MgZnSe2 [Pmn2_1, No. 31], point defect Pr_Zn, in the growth environment that most promotes this defect / r²SCAN+rVV10 with HSE06 band edges / ΔE_f(q = +1) with the Fermi energy at the VBM -0.10 eV / ΔE_f(q = 0) with the Fermi energy at the VBM 2.84 eV / ΔE_f(q = -1) with the Fermi energy at the VBM 5.96 eV